First-principles data

| compound | functional | remark | result |
|---|---|---|---|
| MoSe2 monolayer supported on Ir(110) | r²SCAN+rVV10 with HSE06 band edges | this method failed a lab check: a barrier's change between two contacts, against spectra | n-type barrier height 0.894 eV; p-type barrier height 0.911 eV |
| TiCu2Al on InGaAs2(001) | r²SCAN with HSE06 band edges | this method failed its lab check | n-type barrier height -0.15 eV; p-type barrier height 0.67 eV |
| ZrH2(101) contact on ScAl3N4(010) [wurtzite (11-20)] | r²SCAN+rVV10 with HSE06 band edges | this method failed a lab check: a barrier's change between two metals on one substrate | n-type barrier height 2.27 eV; p-type barrier height 2.77 eV |
| PtS2 monolayer supported on NiSi2(111) | r²SCAN+rVV10 with HSE06 band edges | this method failed a lab check: a barrier's change between two contacts, against spectra | n-type barrier height 0.956 eV; p-type barrier height 1.695 eV |
| InAs(110)–IrGe interface | r²SCAN with HSE06 band edges | this method failed a lab check: a barrier's change between two contacts on one III–V crystal; this method failed a lab check: a barrier's change between two nitrides or other such compounds on Si or Ge | n-type barrier height -0.320 eV; p-type barrier height 0.569 eV |
| 4H-SiC–a-Al0.6Hf0.4O1.46N0.16 interface | r²SCAN with hybrid band edges | a learned potential made the glass; this method failed a lab check: barrier for electrons | CBO (Al0.6Hf0.4O1.46N0.16 relative to 4H-SiC) 0.923 eV |
| Pm-3m NdZn(100) on R-3m CuCrO2(1-102) | r²SCAN+rVV10 with HSE06 band edges | this method failed a lab check: a barrier's change between two metals on one substrate; 4f levels left out | n-type barrier height 1.64 eV; p-type barrier height 1.62 eV |
| amorphous Y0.9Ta0.1O1.6 on monolayer MoSe2 | r²SCAN with hybrid band edges | a learned potential made the glass; this method failed its lab check | CBO (Y0.9Ta0.1O1.6 relative to MoSe2) 2.909 eV; VBO (MoSe2 relative to Y0.9Ta0.1O1.6) 1.024 eV |
| CrSb(0001) contact on Se(10-10), fit 2 | r²SCAN+rVV10 with HSE06 band edges | this method failed a lab check: a barrier's change between two metals on one substrate | n-type barrier height 1.34 eV; p-type barrier height 0.237 eV |
| HfSi on Si(111), with segregated Mg | r²SCAN with HSE06 band edges | this method failed its lab check | n-type barrier height 0.43 eV; p-type barrier height 0.69 eV |
| Ta5Si3(101) contact on Sr2Sn(100) | r²SCAN+rVV10 with HSE06 band edges | this method failed a lab check: a barrier's change between two metals on one substrate | n-type barrier height -0.0121 eV; p-type barrier height 0.540 eV |
| Ni2B(110) contact on MoO3(100) | r²SCAN+rVV10 with HSE06 band edges | this method failed a lab check: a barrier's change between two metals on one substrate | n-type barrier height 0.261 eV; p-type barrier height 2.94 eV |
| SiGe(110)–In interface | r²SCAN with HSE06 band edges | - | n-type barrier height 0.88 eV; p-type barrier height 0.15 eV |
| Pm-3n Nb3Pt(100) on P4/nmm CaHI(001) | r²SCAN+rVV10 with HSE06 band edges | this method failed a lab check: a barrier's change between two metals on one substrate | n-type barrier height 0.68 eV; p-type barrier height 3.24 eV |
| Nb(100) contact on BiGaO3(001) | r²SCAN+rVV10 with HSE06 band edges | this method failed a lab check: a barrier's change between two metals on one substrate | n-type barrier height 0.448 eV; p-type barrier height 2.49 eV |
| RhTe(10-11) contact on MgF2(110) | r²SCAN+rVV10 with HSE06 band edges | this method failed a lab check: a barrier's change between two metals on one substrate | n-type barrier height 3.30 eV; p-type barrier height 6.33 eV |
| P63/mmc Hf3Al3C5(0001) on P21/m TiS3(001) | r²SCAN+rVV10 with HSE06 band edges | this method failed a lab check: a barrier's change between two metals on one substrate | n-type barrier height 0.12 eV; p-type barrier height 0.96 eV |
| AlN(0001)–ScRu interface | r²SCAN with HSE06 band edges | this method failed its lab check | n-type barrier height 2.42 eV; p-type barrier height 3.19 eV |
| NiAl(110) on LaScO3(001) (orthorhombic perovskite structure) | r²SCAN+rVV10 with HSE06 band edges | - | n-type barrier height 2.14 eV |
| Au(001) on LaAlO3(10−10) (rhombohedral perovskite structure) | r²SCAN+rVV10 with HSE06 band edges | - | n-type barrier height 2.30 eV |
| GaN–a-Sr0.7Y0.3O1.15 interface | r²SCAN with hybrid band edges | a learned potential made the glass; this method failed a lab check: barrier for electrons | CBO (Sr0.7Y0.3O1.15 relative to GaN) 1.111 eV |
| ZrNi2Si2 on Cd2SeTe(001) | r²SCAN with HSE06 band edges | this method failed its lab check | n-type barrier height -0.07 eV; p-type barrier height 1.16 eV |
| Pt(111) deposited on antifluorite-structured Li2O(110) | r²SCAN+rVV10 with HSE06 band edges | - | n-type barrier height 4.27 eV |
| AlGaN2(0001)–VSn2 interface | r²SCAN with HSE06 band edges | this method failed its lab check | n-type barrier height 0.48 eV; p-type barrier height 3.71 eV |